Calculated properties

compound; space group; functional; result
rubidium gold chloride Rb2AuCl; R-3m; DFT (r2SCAN); "unit cell volume (hexagonal axes) 468.4 Å³; number of atoms in the cell 12"
calcium zinc nitride Ca4Zn2N; I4_1/amd; DFT (r2SCAN); "unit cell volume (Z = 4) 660.2 Å³; volume per atom 23.58 Å³"
hafnium carbide Hf3C2; R3m; DFT (r2SCAN); "unit cell volume (hexagonal axes) 225.0 Å³; number of formula units Z 3; volume per atom 15.00 Å³"
tin scandium telluride SnSc2Te4; R-3m; DFT (LDA); unit cell volume (hexagonal axes, Z = 3) 609.8 Å³
intermetallic Cu3Ag; Pmmn; PET-OMat-S (machine-learned potential); unit cell volume (Z = 2) 106.7 Å³
VB (vanadium monoboride); Pnma; hybrid DFT (HSE06); unit cell volume (8 atoms) 70.67 Å³
intermetallic SrY3Co; Pm-3m; DFT (r2SCAN); "unit cell volume 158.9 Å³; number of formula units Z 1"
intermetallic Ir3Zn2Al2; I4/mmm; DFT (r2SCAN); unit cell volume (Z = 2) 188.0 Å³
Fe2P-type Pd2Ge; -; DFT (r2SCAN); "unit cell volume 135.7 Å³; number of atoms in the cell 9"
Al (aluminium); -; WC; unit cell volume (4 atoms) 65.13 Å³
ScAsS; P4/nmm; DFT (LDA); "unit cell volume (6 atoms) 104.3 Å³; volume per atom 17.38 Å³"
Ba5O4(O2); Cm; DFT (r2SCAN); unit cell volume (Z = 2) 444.8 Å³